Simulation summary

trigonal Mn2TiS6 (P-3m1) was studied in r2SCAN+rVV10 (remark: the magnetic order is undecided), where its magnetic moment per atom equals 0.67 μ_B/atom.